Calculations on Br$_{2}$Ca$_{2}$O$_{2}$ (C2/m, monoclinic) with r2SCAN+rVV10 yield a calculated least direct gap of 3.48 eV. Calculations on AgGeSc (P-62m, hexagonal) with r2SCAN yield a calculated band gap of 0.00 eV. With r2SCAN-L, we obtain for Zn substituting for Ge in Pd2Ge (I4/mmm) (1 in 8) a density of states within about 0.4 eV of the Fermi level of 0.429 states/eV per atom. Calculations on D022 Al$_{3}$Hf with r2SCAN, harmonic yield a lowest optical phonon at Γ (negative if imaginary) by r2SCAN of 135 cm⁻¹, a highest phonon at Γ without the LO shift by r2SCAN of 338 cm⁻¹, a lowest phonon among the waves that double the cell (negative if imaginary) by r2SCAN of 101 cm⁻¹, a most imaginary phonon (negative, or 0 if there is none) by r2SCAN of 0 cm⁻¹, a top of the phonon spectrum by r2SCAN of 352 cm⁻¹ and a mean phonon frequency by r2SCAN of 227 cm⁻¹. With r2SCAN, we obtain for Co$_{3}$Pt (Pmmn, orthorhombic) an interband ε2 (3 eV) of 15 and an interband ε2 (5 eV) of 6.8. Calculations on Cd$_{2}$IP$_{3}$ (C2/c, monoclinic) (at 300 K) with r2SCAN yield a lattice thermal conductivity (a) of 2.3 W/(m K), a lattice thermal conductivity (b) of 2.2 W/(m K) and a lattice thermal conductivity (c) of 2.8 W/(m K). Calculations on Co$_{2}$Pt$_{3}$Rh (Cmmm, orthorhombic) with r2SCAN yield a site moments (Rh) of 0.98 μB. Calculations on CaCu4Au (F-43m) with r2SCAN yield an interband ε2 (3 eV) of 10 and an interband ε2 (5 eV) of 4.8.